{"compound": "HgSbO₂F", "space_group": "No. 11", "method": "rVV10", "conventional cell volume (10 atoms) [Å³]": 165.6}
{"compound": "ZrPd", "space_group": "Cmcm", "method": "r2SCAN", "unit cell volume (8 atoms) [Å³]": 152.2}